DFT results

When Ag1 Cu1 Hf1 Pt1 in I$\bar{4}$m2, no. 119 is calculated with r2SCAN, the unit cell volume (8 atoms) is 128.1 Å³ and the volume per atom is 16.01 Å³. We ran PBEsol on HfV2B6 in R-3m and found that its unit cell volume (hexagonal axes, Z = 3) is 228.0 Å³ and its volume per atom is 8.444 Å³.